MgIn5Sn4 [P4/mmm, #123]; r2SCAN; volume of the conventional unit cell (Z = 1) 262.3 Å³; volume per atom 26.23 Å³
BaGa3Si [I4mm, #107]; r2SCAN; volume of the conventional unit cell 219.0 Å³; number of formula units Z 2
AlGaAs2 [Cm, #8]; MACE-MPA-0 (machine-learned potential); volume of the conventional unit cell 564.3 Å³; number of formula units Z 6
Zr4SiSn [I422, #97]; r2SCAN; volume of the conventional unit cell 254.3 Å³; number of formula units Z 2; volume per atom 21.19 Å³
RbNa2Au3Bi2 [R-3m, #166]; r2SCAN+rVV10; volume of the conventional unit cell (hexagonal axes) 658.6 Å³; number of atoms in the cell 24
Mg2Cu4SiGeS6Se2 [Cm]; SevenNet-0 (machine-learned potential); volume of the conventional unit cell 644.6 Å³; number of formula units Z 2
rock-salt SnTe [Fm-3m]; SevenNet-l3i5 (machine-learned potential); volume of the conventional unit cell 263.7 Å³; number of atoms in the cell 8
Li4HfS4 [I-42m, #121]; optB88-vdW; volume of the conventional unit cell (18 atoms) 390.1 Å³
RbFe2O4 [P6_322, #182]; r2SCAN; volume of the conventional unit cell 237.9 Å³; number of atoms in the cell 14
SrRu2As2 [I4/mmm, #139]; r2SCAN; volume of the conventional unit cell 198.9 Å³; number of atoms in the cell 10
Hg4SeTe2S [Pm, #6]; PBEsol; volume of the conventional unit cell (8 atoms) 245.6 Å³
Ga2AlP2As [P-3m1, #164]; HSE06; volume of the conventional unit cell (6 atoms) 103.3 Å³; volume per atom 17.21 Å³
TiAsH [F-43m]; r2SCAN; volume of the conventional unit cell 187.7 Å³; number of atoms in the cell 12
WMo3S7Se [P3m1]; PET-MAD-S 1.6+D3(BJ) (machine-learned potential); volume of the conventional unit cell 217.6 Å³; number of formula units Z 1; volume per atom 18.13 Å³
V3Co7 [C2/m, #12]; MACE-MPA-0 (machine-learned potential); volume of the conventional unit cell 222.6 Å³; number of atoms in the cell 20
C18H8N4O2 [C2/m]; r2SCAN+D3(BJ); volume of the conventional unit cell 612.5 Å³; number of formula units Z 2